- Ti₂V₄MoWSi₄ (Cm, no. 8): PBEsol unit-cell volume 328.4 Å³, number of atoms in the cell 24
- Li₃VO₄ (lithium orthovanadate) (I4̄2m, no. 121): PET-OMat-S (machine-learned potential) unit cell volume (16 atoms) 175.4 Å³, volume per atom 10.96 Å³
- B3N2Sb (I-4m2): PBEsol volume of the unit cell (Z = 2) 116.9 Å³, volume per atom 9.743 Å³
- Pt₃CoAl₄ (R3, no. 146): PET-OMat-S (machine-learned potential) unit cell volume (hexagonal axes) 341.0 Å³, number of formula units Z 3
- RbB2F7 (C2): r2SCAN unit cell volume 287.8 Å³, number of atoms in the cell 20
- Ba2LaIn4B4N4 (P3m1): r2SCAN unit-cell volume (Z = 1) 320.7 Å³
- Nb₂Ni₃ZnSn₃ (I4̄m2, no. 119): r2SCAN volume of the unit cell (Z = 2) 317.2 Å³
- Rb2KTaSe4 (Fddd): r2SCAN unit cell volume (64 atoms) 2524 Å³
- LiNiP (Pnma, no. 62): r2SCAN unit cell volume (Z = 4) 147.1 Å³
- Ni₂Cu (I4₁/amd, no. 141): PET-OMat-S (machine-learned potential) volume of the unit cell 264.9 Å³, number of atoms in the cell 24
- Cd₂MnO₄ (I4₁/acd, no. 142): PBE+U cell volume (56 atoms) 664.2 Å³, volume per atom 11.86 Å³
- AuCu3In (Imma): PBEsol volume of the conventional unit cell (Z = 4) 287.9 Å³
- Co₄AlSi₃ (Im3̄m, no. 229): PBEsol unit-cell volume (16 atoms) 169.0 Å³
- stillwellite-type lead borophosphate: PET-OMat-S (machine-learned potential) volume of the conventional unit cell 294.9 Å³, number of formula units Z 3
- Ba₂STe (R3m, no. 160): HSE06 cell volume (hexagonal axes) 606.0 Å³, number of formula units Z 3
- Ti₆CuRu₂Zn₃ (Cmmm, no. 65): rMS-RPBEl unit cell volume 359.8 Å³, number of atoms in the cell 24, volume per atom 14.99 Å³
- AgCdVO₄ (Cmcm, no. 63): r2SCAN conventional cell volume (Z = 4) 396.2 Å³, volume per atom 14.15 Å³
- Ba₂NbTiO₆ (P4/mmm, no. 123): PBEsol unit cell volume (Z = 1) 131.0 Å³
- In3BN4 (P3m1): r2SCAN unit cell volume 106.6 Å³, number of formula units Z 1
- Ni₂CuGa (P4/mmm, no. 123): mBEEF cell volume V (4 atoms) 44.88 Å³, volume per atom 11.22 Å³
- Zr₃Fe₈Al (R3m, no. 160): r2SCAN unit cell volume (hexagonal axes, 36 atoms) 515.2 Å³
- LaAgO₂ (R3̄m, no. 166): r2SCAN volume of the conventional unit cell (hexagonal axes, Z = 3) 233.3 Å³, volume per atom 19.44 Å³
- Na₃InF₆ (sodium hexafluoroindate) (Fm3̄m, no. 225): PBEsol cell volume 605.6 Å³, number of atoms in the cell 40
- NaLiP₂O₆ (C2/c, no. 15): r2SCAN conventional cell volume 457.6 Å³, number of atoms in the cell 40
- ZrNb6Sn6 (P6/mmm): r2SCAN unit cell volume (Z = 1) 273.4 Å³
- ZnSiO3 (C2/m): rigid-ion Morse (force field) (remark: doubtful: it relaxed to a cell whose proportions differ from the given one's by over 8%) cell volume 215.7 Å³, number of formula units Z 4, volume per atom 10.78 Å³
- CsKPH (P3m1, no. 156): r2SCAN volume of the conventional unit cell (4 atoms) 126.9 Å³, volume per atom 31.73 Å³
- Pd₂PtZn₆ (C2/c, no. 15): r2SCAN unit cell volume 505.1 Å³, number of atoms in the cell 36
- RaCuO2I (Cmcm): HSE06 unit-cell volume 511.0 Å³, number of atoms in the cell 20
- SnGeO₂ (Cmc2₁, no. 36): LDA unit cell volume 242.8 Å³, number of formula units Z 4
- Ti₈Fe₃Ag (P4/mmm, no. 123): PET-OMat-S (machine-learned potential) cell volume V 179.6 Å³, number of atoms in the cell 12
- Mn₂Fe₂Co₅Sn (R3̄m, no. 166): PBE unit-cell volume (hexagonal axes, 30 atoms) 372.0 Å³